At the r²SCAN level, tetragonal MgSnO₃ (space group #140) shows a field gradient Vzz (Mg) of -2.33 ×10²¹ V/m², a field gradient's asymmetry (Mg) of 0.00, a quadrupole coupling size (Mg) of 11.2 MHz, a highest NQR line (Mg) of 3.36 MHz, a field gradient Vzz (Sn) of -5.97 ×10²¹ V/m² and a field gradient's asymmetry (Sn) of 0.00.
According to r²SCAN, rhombohedral Pd₃CuGa₄ (space group #146) has an elastic constant (C11) of 220 GPa, an elastic constant (C12) of 113 GPa, an elastic constant (C13) of 97.2 GPa, an elastic constant (C33) of 222 GPa, an elastic constant (C44) of 57.8 GPa and an elastic constant (C14) of 10.8 GPa.